DFT results

1. NSc3Si in P4/mbm: r2SCAN formation enthalpy -1.3 eV per atom
2. HfNi4Sc2Si4 in Immm: r2SCAN formation enthalpy -0.9 eV per atom
3. Sr3PtTe4 in Pmma: r2SCAN formation enthalpy -1.5 eV per atom
4. SrLaIr2Ga2 in P-3m1: r2SCAN formation enthalpy -0.7 eV per atom